DFT results

Task: estimate the HSE06 + spin-orbit coupling result for mobile electrons in ε-indium(II) selenide.
Answer: Seebeck coefficient (1e+18 cm⁻³ doping, 600 K) -321 μV/K, Seebeck coefficient (1e+19 cm⁻³ doping, 600 K) -144 μV/K and Seebeck coefficient (1e+20 cm⁻³ doping, 600 K) -45 μV/K

Task: estimate the r²SCAN result for Cu3MnTe2S2 (Cmm2).
Answer: Cu 3d partial density of states at the Fermi level per eV per Cu atom 0.23, Mn 3d partial density of states at the Fermi level per eV per Mn atom 0.43, Te 5s partial density of states at the Fermi level per eV per Te atom 0.011, Te 5p partial density of states at the Fermi level per eV per Te atom 0.51 and S 3p partial density of states at the Fermi level per eV per S atom 0.32

Task: estimate the r²SCAN result for YMgFe₂ intermetallic (P4/nmm, #129) (remark: the magnetic order is undecided).
Answer: magnetic moment 1.33 μB/atom

Q: What does PBEsol give for A15 wolfram (+2.4% equibiaxial strain in (110))?
A: The softest optical mode frequency at q = 0 (negative if unstable) is 90.40 cm⁻¹.